Compound; Symmetry; Functional; Result
C4H14F4N2O2V; P-1, #2; r2SCAN+rVV10; "electron effective mass for density of states calculations 6.9 m_0; NC (300 K) 4.6e+20 cm^-3; energy of the next same-spin conduction band above the lowest conduction band 0.02 eV; energy distance to the bottom of the conduction band of opposite spin 0.70 eV; hole DOS effective mass 24 m_0; NV (300 K) 2.9e+21 cm^-3"
C16H11CdIN2O; P-1, #2; r2SCAN+rVV10; "electron effective mass for density of states calculations 4.1 m_0; NC (300 K) 2.1e+20 cm^-3; energy of the next conduction band above the lowest one 0.05 eV; hole mass 5.9 m_0; hole DOS effective mass 6.4 m_0; NV (300 K) 4.1e+20 cm^-3"
BaMoON2; C2221; r²SCAN; "electron effective mass for density of states calculations 1.4 m_0; NC (300 K) 4.2e+19 cm^-3; energy of the next conduction band above the lowest one 0.00 eV; hole mass 2.0 m_0; hole DOS effective mass 1.7 m_0; NV (300 K) 5.4e+19 cm^-3"
MgRb3Ge2Br9; P-3m1, #164; r2SCAN+rVV10; "electron effective mass for density of states calculations 0.29 m_0; NC (300 K) 4e+18 cm^-3; energy of the next conduction band above the lowest one 0.80 eV; hole mass 0.84 m_0; hole DOS effective mass 2.6 m_0; NV (300 K) 1.1e+20 cm^-3"
ZrW2O8; P213; r²SCAN; "electron effective mass for density of states calculations 9.7 m_0; NC (300 K) 7.5e+20 cm^-3; energy of the next conduction band above the lowest one 0.00 eV; hole mass 7.4 m_0; hole DOS effective mass 11 m_0; NV (300 K) 9.7e+20 cm^-3"
Al2SiS; I-42d, #122; r²SCAN; "electron effective mass for density of states calculations 0.59 m_0; NC (300 K) 1.1e+19 cm^-3; energy of the next conduction band above the lowest one 0.00 eV; hole mass 0.70 m_0; hole DOS effective mass 2.1 m_0; NV (300 K) 7.9e+19 cm^-3"
CaFr2I2Cl2; I4/mmm, #139; r2SCAN+rVV10; "electron effective mass for density of states calculations 0.32 m_0; NC (300 K) 4.5e+18 cm^-3; energy of the next conduction band above the lowest one 0.07 eV; hole mass 2.0 m_0; hole DOS effective mass 6.4 m_0; NV (300 K) 4.1e+20 cm^-3"
C10H7BrClNO; P-1, #2; r2SCAN+rVV10; "electron effective mass for density of states calculations 6.6 m_0; NC (300 K) 4.3e+20 cm^-3; energy of the next conduction band above the lowest one 0.03 eV; hole mass 15 m_0; hole DOS effective mass 9.2 m_0; NV (300 K) 7e+20 cm^-3"